Within r²SCAN, Sn5GeSi3C [Cm] (remark: without LO-TO splitting) is found to have a highest zone-center phonon of 547 cm⁻¹.
Within r²SCAN, Cd2Sn3O8 [C2/m] (pressure: 1.5 GPa) (remark: without LO-TO splitting) is found to have a highest zone-center phonon of 659 cm⁻¹.
Within GGA-PBEsol, GaAl6P4As3 [R3m] (-1% biaxial strain in the (11-20) plane) (remark: without LO-TO splitting) is found to have a highest zone-center phonon of 468 cm⁻¹.
BaCa2PAs [P4mm] was studied in r²SCAN (remark: without LO-TO splitting), where its highest zone-center phonon equals 320 cm⁻¹.
CoRh3Sb4S4 [R3] was studied in PET-OMat-S (machine-learned potential) (remark: without LO-TO splitting), where its highest zone-center phonon equals 338 cm⁻¹.
InGa2AlSb4 [I-4] was studied in r²SCAN (remark: without LO-TO splitting), where its highest zone-center phonon equals 303 cm⁻¹.
HfP2O7 [P21] was studied in r²SCAN (remark: without LO-TO splitting), where its highest zone-center phonon equals 1271 cm⁻¹.
Within GGA-PBEsol, Y4ZrN5 [I4/m] (remark: without LO-TO splitting) is found to have a highest zone-center phonon of 500 cm⁻¹.
Within rVV10, Hf3Pt2SSe9 [P3m1] (remark: without LO-TO splitting) is found to have a highest zone-center phonon of 285 cm⁻¹.
CaMgZn2Al [I-4m2] ((001)-plane biaxial strain: +0.75%) was studied in GGA-PBEsol (remark: without LO-TO splitting), where its highest zone-center phonon equals 271 cm⁻¹.
Within r²SCAN, InAl3PAs3 [Pmm2] (remark: without LO-TO splitting) is found to have a highest zone-center phonon of 420 cm⁻¹.
Within r²SCAN, Ti2PbC [P63/mmc] (remark: without LO-TO splitting) is found to have a highest zone-center phonon of 603 cm⁻¹.
Pb3Sn3SeS5 [Cm] ((100)-plane biaxial strain: +0.75%) was studied in MACE-MPA-0 (machine-learned potential) (remark: without LO-TO splitting), where its highest zone-center phonon equals 224 cm⁻¹.
CdCN3H6Br3 [C2/c] was studied in r²SCAN+rVV10 (remark: without LO-TO splitting), where its highest zone-center phonon equals 3644 cm⁻¹.
PbRuTeO6 [P312] ((0001)-plane biaxial strain: +1%) was studied in HSE06 (remark: without LO-TO splitting), where its highest zone-center phonon equals 674 cm⁻¹.
Within GGA-PBEsol, AuIn5S4Se4 [P-42m] (remark: without LO-TO splitting) is found to have a highest zone-center phonon of 306 cm⁻¹.
Within SevenNet-l3i5 (machine-learned potential), Li4ZrS4 [I-42m] (remark: without LO-TO splitting) is found to have a highest zone-center phonon of 443 cm⁻¹.
Within r²SCAN+rVV10, ordered Hg0.25Zn0.75Se [Pmn21] (remark: without LO-TO splitting) is found to have a highest zone-center phonon of 228 cm⁻¹.
NiAs-type MgTe ((0001)-plane biaxial strain: +1.5%) was studied in AM05 (remark: without LO-TO splitting), where its highest zone-center phonon equals 302 cm⁻¹.
MnFeTe2 [P-4m2] was studied in r²SCAN+rVV10 (remark: has imaginary modes; without LO-TO splitting), where its highest zone-center phonon equals 245 cm⁻¹.
Within r²SCAN, wurtz-stannite Li2CdGeO4 (remark: without LO-TO splitting) is found to have a highest zone-center phonon of 773 cm⁻¹.
Within r²SCAN+U, Ca2FeTeO6 [P-1] (remark: without LO-TO splitting) is found to have a highest zone-center phonon of 717 cm⁻¹.
CoNi2 [I4/mmm] ((001)-plane biaxial strain: +1%) was studied in SevenNet-0 (machine-learned potential) (remark: without LO-TO splitting), where its highest zone-center phonon equals 273 cm⁻¹.
TiWB [Cmcm] was studied in PET-MAD-S 1.6 (machine-learned potential) (remark: without LO-TO splitting), where its highest zone-center phonon equals 661 cm⁻¹.
Within SevenNet-0 (machine-learned potential), Sr2ScBiO6 [P21/c] (remark: without LO-TO splitting) is found to have a highest zone-center phonon of 633 cm⁻¹.
CsTlVF2Br4 [I-4m2] was studied in SevenNet-0 (machine-learned potential) (remark: without LO-TO splitting), where its highest zone-center phonon equals 636 cm⁻¹.
VW3CN3 [Pmm2] was studied in PET-OMat-S (machine-learned potential) (remark: without LO-TO splitting), where its highest zone-center phonon equals 682 cm⁻¹.
V3W5 [Im-3m] ((110)-plane biaxial strain: +0.75%) was studied in PET-OMat-S (machine-learned potential) (remark: without LO-TO splitting), where its highest zone-center phonon equals 290 cm⁻¹.
RbClO3 [R3m] was studied in rVV10 (remark: without LO-TO splitting), where its highest zone-center phonon equals 850 cm⁻¹.
Within r²SCAN, InMnVF6 [P312] (remark: without LO-TO splitting) is found to have a highest zone-center phonon of 493 cm⁻¹.
Within r²SCAN, MgRuGa [Pmmm] ((100)-plane biaxial strain: +2.4%) (remark: without LO-TO splitting) is found to have a highest zone-center phonon of 298 cm⁻¹.
Within HSE06, CaCd2ZnS4 [R3m] (remark: without LO-TO splitting) is found to have a highest zone-center phonon of 342 cm⁻¹.